Computed values

## amorphous Al47Si38Sr15 oxynitride with 37% N
HSE06 hybrid DFT results
remark: a learned potential made the glass
calculated band gap E_g including band-tail states: 4.241 eV

## amorphous magnesium silicon titanium oxide (Si/(Mg+Si+Ti) = 0.36, Ti/(Mg+Si+Ti) = 0.09)
HSE06 hybrid DFT results
remark: a learned potential made the glass
calculated band gap E_g including band-tail states: 4.516 eV